* Ba2Pa2O7(110) slab in No. 227: r2SCAN+rVV10 surface energy 1.4 J/m2
* RhGeS(001) slab in No. 14: r²SCAN surface energy 0.9 J/m2
* La7Nb3W4O30(01-1) slab in No. 2: r²SCAN surface energy 0.5 J/m2
* Ba2SrSeO6(110) slab in No. 225: r²SCAN surface energy 0.9 J/m2